Computed values

K2Ni4CuSn3 in I4/mmm by r2SCAN+rVV10 → total spin moment 0.00 μB/formula unit
Hf6MnCo9Si2 in P-3m1 by r2SCAN meta-GGA (remark: the magnetic order is undecided) → total spin moment 6.08 μB/formula unit